Computed values

Ag2CdSiTeSe3 [Cm], Te vacancy, in the growth that favours it most
functional: r2SCAN+rVV10 with HSE06 band edges
formation energy with Fermi level at valence band top (charge +2): 1.46 eV
formation energy with Fermi level at valence band top (charge +1): 1.80 eV
formation energy with Fermi level at valence band top (charge 0): 1.54 eV
formation energy with Fermi level at valence band top (charge -1): 2.57 eV
formation energy with Fermi level at valence band top (charge -2): 3.65 eV

V2O3F [Amm2, no. 38]
functional: r2SCAN+U
electron mass (along b): 1.5 m_e
electron mass (along c): 14 m_e

Ni13Fe3 [Amm2, no. 38]
functional: DFT (r2SCAN)
resistivity times mean free path along worst axis: 10.9 ×10⁻¹⁶ Ω m²
spin polarisation of current: 84 %

CoLaTeO6 [P312, no. 149], temperature: 300 K
functional: r2SCAN+U
lattice thermal conductivity (a): 10 W/(m K)
lattice thermal conductivity (b): 10 W/(m K)
lattice thermal conductivity (c): 8.2 W/(m K)